| formula | space group | method | V/N [Å³/atom] |
|---|---|---|---|
| tetragonal RbMg$_{4}$Sb$_{3}$ | P4/mmm | SevenNet-0 (machine-learned potential) | 32.1 |